Simulation summary

According to r2SCAN meta-GGA, rhombohedral AlP₃ (space group R3̄m) has a L* of 75, a redness (a*) of 1, a CIELAB b* (+ yellow, − blue) of -4 and a C*_ab of 4. At the r2SCAN meta-GGA level, orthorhombic Sr₂Cu₂ZnAl (space group Ibam) shows an optical reflectivity R at 450 nm of 58 %, an optical reflectivity R at 550 nm of 69 %, an optical reflectivity R at 633 nm of 72 % and an optical reflectivity R at 650 nm of 73 %. According to BEEF-vdW, tetragonal Ta₂CrMn (space group P4/mmm) has a lowest ω_opt(Γ) (< 0 if imaginary) of 98.02 cm^-1. According to optPBE-vdW, monoclinic Sn₂GeSi₁₁ (space group Cm) has a calculated energy gap between occupied and unoccupied states of 0.081 eV. According to r2SCAN meta-GGA, rhombohedral Cs₂Pt₃PaO₁₂ (space group R3̄m) has a μ_Pt of 0.34 μ_B. At the r2SCAN shifted to the HSE06 gap level, tetragonal K₂SrGeO₄ (space group I4̄) shows a static refractive index n(0) of 1.64, an ε_∞ of 2.67, a refractive index n (λ = 589 nm) of 1.66, a long-wavelength birefringence of 0.018, a birefringence (λ = 589 nm) of 0.017 and a V_d of 43. At the r2SCAN+U level, trigonal RbCoSbF₆ (space group P3) shows an energy above the convex hull of 87 meV per atom, a mass per unit volume of 4.10 g cm⁻³ and a formation energy with SOC of -2.530 eV/atom. According to HSE06+BSE, tetragonal CsRbCaCl₄ (space group I4mm) (+2.4% isotropic strain within the (001) plane) has a ground-state direct-exciton binding energy of 1.099 eV, an E_X (lowest bright state) of 5.217 eV and a BSE refractive index at 589 nm of 1.734. At the HSEsol level, triclinic Cu₁₁Hg₆CdSn₅BTe₂₄ (space group P1) shows a mass per unit volume of 6.80 g cm⁻³. According to r2SCAN+U, triclinic LiNi(SO₄)F (space group P1̄) (at T = 300 K) has an ω at 50% κ_ph accumulation of 64 cm^-1 and an ω at 90% κ_ph accumulation of 184 cm^-1. In experiments on unstrained Mn3Ge (hexagonal DO19, P63/mmc), a = 5.36, c = 4.32 Å. According to DFT (PBEsol), Mn3Ge (space group P63/mmc) (+0.8% uniaxial strain along [1-100]) has an a of 5.111 Å, a c-axis lattice parameter of 4.101 Å, a mass per unit volume of 8.549 g cm⁻³, an average nearest-neighbor distance ⟨d_NN⟩ of 2.474 Å, a shortest Mn–neighbor distance in the first coordination shell of 2.446 Å and a longest Mn bond length in the first coordination shell of 2.641 Å. According to SevenNet-l3i5 (machine-learned potential), hexagonal BaAg₂Ga₃ (space group P6/mmm) (remark: without LO-TO splitting) has a maximum zone-center phonon frequency (no LO-TO splitting) of 137 cm^-1. According to r2SCAN meta-GGA, Zr3S (space group Cmcm) has an optical reflectivity R at 450 nm of 53 %, an optical reflectivity R at 550 nm of 54 %, an optical reflectivity R at 633 nm of 56 % and an optical reflectivity R at 650 nm of 56 %. According to r2SCAN+rVV10, PuTe (space group Fm-3m) has a bare conduction-electron plasma energy E_p of 2.02 eV, a lowest plasmon excitation energy of 11.43 eV, an opaque-surface solar absorptance α_sol of 61 %, a visible transmittance T_vis at a film thickness of 10 nm of 63 % and a mean imaginary dielectric constant ε₂ due to interband transitions at wavelengths of 800 to 2500 nm of 20. According to perturbation theory (r2SCAN), tetragonal Cu₄MgNb₂Te₈ (space group P4̄m2) has a high-frequency dielectric constant ε_∞ used in the AMSET calculation of 7.9. At the r2SCAN meta-GGA level, BaAg5Ga2 (space group Immm) shows a 5p orbital population per Ba atom (occupied states) of 6.0, a centre of gravity of the occupied Ba 5p states with respect to the Fermi energy of -13.60 eV, a 4d orbital population per Ag atom (occupied states) of 9.8, a centre of gravity of the occupied Ag 4d states with respect to the Fermi energy of -4.86 eV, a 4s orbital population per Ga atom (occupied states) of 1.5 and a centre of gravity of the occupied Ga 4s states with respect to the Fermi energy of -6.30 eV. At the r2SCAN meta-GGA level, tetragonal SrTiRh (space group P4/nmm) shows an optical reflectivity R at 450 nm of 43 %, an optical reflectivity R at 550 nm of 47 %, an optical reflectivity R at 633 nm of 47 % and an optical reflectivity R at 650 nm of 48 %. According to r2SCAN meta-GGA, orthorhombic InVO₄ (space group Pnc2) has an effective mass of holes in the a direction of 2.2 m₀, a m*_h,∥c of 5.4 m₀ and a hole effective mass along the b axis of 8.1 m₀. According to r2SCAN meta-GGA, hexagonal Nb₄AlC₃ (space group P6₃/mmc) has a mean imaginary dielectric constant ε₂ due to interband transitions at wavelengths of 800 to 2500 nm of 20. According to r2SCAN meta-GGA, orthorhombic Ti₂Co₃Pt₃ (space group Pmmm) has a 3d orbital population per Ti atom (occupied states) of 2.9, a centre of gravity of the occupied Ti 3d states with respect to the Fermi energy of -2.82 eV, a 3d orbital population per Co atom (occupied states) of 7.8, a centre of gravity of the occupied Co 3d states with respect to the Fermi energy of -2.16 eV, a 5d orbital population per Pt atom (occupied states) of 8.9 and a centre of gravity of the occupied Pt 5d states with respect to the Fermi energy of -4.23 eV. According to DFT (PBEsol), orthorhombic Sc₂Ru₂Al (space group Immm) (under biaxial strain of +1.6% in the (001) plane, other dimensions fixed) (remark: without LO-TO splitting) has a maximum zone-center phonon frequency (no LO-TO splitting) of 344 cm^-1. According to r2SCAN+U+rVV10, C12H20N2NiO12 (space group P-1) has a 2p orbital population per N atom (occupied states) of 3.7, a centroid of the occupied N 2p PDOS (E_VBM = 0) of -6.59 eV, a 1s orbital population per H atom (occupied states) of 0.5, a centroid of the occupied H 1s PDOS (E_VBM = 0) of -6.86 eV, a 3d orbital population per Ni atom (occupied states) of 8.2 and a centroid of the occupied Ni 3d PDOS (E_VBM = 0) of -2.12 eV. At the r2SCAN + SOC level, electron transport in monoclinic LaBi₃S₆ (space group P2₁/m) (remark: The undoped crystal's own electrons and holes change the coefficient by 10 μV/K or more up to 10¹⁸ per cm³ at 900 K, and the second set's often at heavier doping and lower temperature too. Those values hang on the gap, and on giving electrons and holes the same relaxation time. r2SCAN usually makes a gap too narrow. HSE06 gives these bands a gap of 1.32 eV) shows a S at carrier concentration 1e+18 cm⁻³ and T = 300 K of -502 uV/K, a S at carrier concentration 1e+19 cm⁻³ and T = 300 K of -310 uV/K and a S at carrier concentration 1e+20 cm⁻³ and T = 300 K of -143 uV/K. According to r2SCAN meta-GGA, MgTa2Pd9 (space group P4/mmm) has an intraband plasma frequency of 2.18 eV, a Fermi velocity v_F (rms) of 3.82 ×10⁵ m/s, a resistivity–mean free path product (ρλ) of 47.7 ×10⁻¹⁶ Ω m², a minimum plasma frequency of 1.78 eV, an ω_p,max of 2.36 eV and a ρ_0λ along the best axis of 41.1 ×10⁻¹⁶ Ω m².